1. Zr4Co7Ge6 (zirconium cobalt germanide) in Im-3m: r2SCAN, for the best-conducting or the mean polarisation (remark: above a zero of ε1 at 0.16 eV that is too damped to count) lowest plasmon energy (best-conducting or mean polarization) 18.56 eV
2. intermetallic VMn in Pm-3m: r2SCAN, for the best-conducting or the mean polarisation (remark: above a zero of ε1 at 1.04 eV that is too damped to count) lowest plasmon energy (best-conducting or mean polarization) 12.65 eV
3. YSiS in P4/nmm: r2SCAN, for the best-conducting or the mean polarisation (remark: above a zero of ε1 at 1.63 eV that is too damped to count) lowest plasmon energy (best-conducting or mean polarization) 17.68 eV
4. GaV2O4 (gallium vanadium oxide) in I4_1/amd: r2SCAN, for the best-conducting or the mean polarisation lowest plasmon energy (best-conducting or mean polarization) 1.06 eV
5. φ-Mn3Al10: r2SCAN, for the best-conducting or the mean polarisation (remark: above a zero of ε1 at 0.95 eV that is too damped to count) lowest plasmon energy (best-conducting or mean polarization) 17.48 eV